DFT results

1. intermetallic CaLa$_{2}$Bi$_{3}$ [Immm, orthorhombic]: r2SCAN+rVV10 stiffness matrix element C$_{11}$ 65.3 GPa, stiffness matrix element C$_{12}$ 18.1 GPa, stiffness matrix element C$_{13}$ 52.7 GPa, stiffness matrix element C$_{22}$ 103 GPa, stiffness matrix element C$_{23}$ 20.7 GPa, stiffness matrix element C$_{33}$ 59.8 GPa
2. lithium cobalt chloride (LiCoCl$_{3}$) [P2$_{1}$/m, monoclinic]: r2SCAN+U+rVV10 largest sphere-integrated spin magnetic moment 2.58 Bohr magnetons
3. copper nickel platinum sulfide (CuNiPtS$_{4}$) [Imma, orthorhombic]: r2SCAN saturation magnetization 0.10 T, spin polarization P at the Fermi energy 100 %
4. Sc$_{8}$CN$_{3}$S$_{3}$ [R-3m, rhombohedral]: r2SCAN 3p-projected electron count per S site in the occupied bands 4.8, normalized first moment of the occupied S 3p projected density of states about E$_{F}$ -5.04 eV
5. PbFCl-type YSF (101) surface, terminated by S over F, from the bulk band edges: r2SCAN conduction band minimum below the vacuum level 4.69 eV
6. strontium copper phosphide (SrCuP$_{2}$) [Cmcm, orthorhombic]: r2SCAN avg. Bader vol. (Sr) 17.6 Å^3, avg. Bader vol. (Cu) 13.2 Å^3, avg. Bader vol. (P) 22.1 Å^3
7. tetragonal NbAs(101) on top of hexagonal BeO(11-20): r2SCAN+rVV10 shortest interatomic distance across the interface 2.37 angstrom, interface dipole barrier 0.56 eV
8. Ca2InBi5 [Cmmm]: r2SCAN+rVV10 interband ε$_{2}$ at 3 eV 9.0, interband ε$_{2}$ at 5 eV 5.3
9. molybdenum ruthenium phosphide (MoRuP$_{2}$) [P6$_{3}$/mmc, hexagonal]: r2SCAN (remark: metallic, and in good metals electrons carry most of the heat) bulk-to-shear modulus ratio 2.26, longitudinal elastic wave velocity (v$_{l}$) 6.94 km/s, transverse sound velocity 3.66 km/s, average sound velocity 4.10 km/s, T$_{Debye}$ 503 K, minimum lattice thermal conductivity κ$_{min}$ 1.4 W m⁻¹ K⁻¹
10. barium magnesium iridium oxide (Ba$_{2}$MgIrO$_{6}$) [Fm-3m, cubic]: r2SCAN bulk-to-shear modulus ratio 1.67, longitudinal elastic wave velocity (v$_{l}$) 5.71 km/s, transverse sound velocity 3.30 km/s, average sound velocity 3.66 km/s, T$_{Debye}$ 461 K, minimum lattice thermal conductivity κ$_{min}$ 1.2 W m⁻¹ K⁻¹
11. Ba2MgGa [R3m]: r2SCAN+rVV10 Ba-5d N(E$_{F}$) per eV per Ba atom 0.67, Ga-4s N(E$_{F}$) per eV per Ga atom 0.012, Ga-4p N(E$_{F}$) per eV per Ga atom 0.76
12. a-SiCaTiBO$_{x}$ (Si:Ca:Ti:B = 58:16:15:11): r2SCAN+rVV10 (remark: a learned potential made the glass; the cells have voids) Cahill-Pohl minimum thermal conductivity at room temperature 0.97 W m⁻¹ K⁻¹, high-temperature k$_{min}$ from the Cahill model 1.1 W m⁻¹ K⁻¹, v$_{L}$ 5.49 km/s, shear sound velocity 3.03 km/s